First-principles data

r2SCAN+U predicts that Rb$_2$SrPu$_2$O$_7$ (Aem2, no. 39) has an energy above the hull (EAH) of 19 meV/atom and a density of 6.86 g/cm³.

HSE06 hybrid DFT gives KAs$_4$O$_6$At (P6/mmm, no. 191) a calculated VBM–CBM gap of 3.30 eV.

r2SCAN+rVV10 predicts that BaLaAgTe$_3$ (Cmcm, no. 63) (at 300 K) has a median phonon MFP for thermal transport of 14 nm, a median phonon group velocity (heat-carrying modes) of 1.6 km/s and a median lifetime of heat-carrying phonons of 8.7 ps.

HSE06 hybrid DFT gives KTlCu4Nb2S8 (Pm) (+2% biaxial strain in the (100) plane) a calculated direct gap E$_g$,dir of 2.500 eV.

r2SCAN meta-GGA gives Bi2W3O10(TeO3)2 (C2/c) a m$_h$* (2° from c) of 3.4 m₀, a m$_h$* along b of 6.3 m₀ and a valence-band hole effective mass at an angle of 2° to the reciprocal axis a* of 34 m₀.

r2SCAN meta-GGA predicts that Ti3Cu3O (Fd-3m) has a plasma energy ħω_p of 2.63 eV, a Fermi velocity v$_F$ (rms) of 2.32 ×10⁵ m/s, a product of resistivity and mean free path of 17.9 ×10⁻¹⁶ Ω m² and a transport spin polarization of 8 %.

r2SCAN shifted to the HSE06 gap predicts that Cu$_2$RhTeO$_6$ (P$\bar{1}$, no. 2) has a refractive index in the long-wavelength limit of 2.64, an optical dielectric constant of 6.96, a refractive index at a wavelength of 589 nm of 2.42, a static electronic birefringence of 0.519, a birefringence at 589 nm of 0.549 and a direct absorption onset at α = 1 μm⁻¹ of 1.48 eV.

HSE06 hybrid DFT gives CoPtF$_6$ (R$\bar{3}$, no. 148) a calculated minimum direct band gap of 3.57 eV and a calculated electronic band gap E$_g$ with SOC included of 3.46 eV.

r2SCAN+rVV10 gives NaCa$_2$Br$_5$ (Cmcm, no. 63) an electron effective mass along a of 0.37 m₀, an electron effective mass along the c axis of 0.41 m₀ and a conduction-band effective mass along b of 0.41 m₀.

r2SCAN+rVV10 gives HgZnTe$_2$ (P$\bar{4}$m2, no. 115) a G of 17.9 GPa, an elastic modulus of 47.6 GPa, a Poisson ratio (ν) of 0.33, a density of 6.93 g/cm³, a bulk modulus of 47.6 GPa and a universal anisotropy index A^U of 0.84.

r2SCAN meta-GGA predicts that TaVAl (Imma, no. 74) (remark: metallic, and in good metals electrons carry most of the heat) has an electronic heat conductivity λ$_e$ at 300 K by the Wiedemann–Franz–Lorenz law of 19 W/(m·K), a bulk-to-shear modulus ratio of 1.56, a longitudinal sound velocity v$_L$ of 5.84 km/s, a shear wave velocity of 3.43 km/s, an average speed of sound of 3.80 km/s, a θ$_D$ of 455 K and an amorphous limit of the lattice thermal conductivity of 1.1 W/(m·K).

r2SCAN+U predicts that ZnCoGeO$_4$ (P4$_1$22, no. 91) has an average second-order on-site IFC of Zn atoms of 162 N/m, an average second-order on-site IFC of Co atoms of 208 N/m, an average second-order on-site IFC of Ge atoms of 420 N/m and an average second-order on-site IFC of O atoms of 239 N/m.